| formula | symmetry | functional | magnetic moment [μB/atom] |
|---|---|---|---|
| SrCN2 (strontium cyanamide) | Pnnm | HSEsol | 0.00 |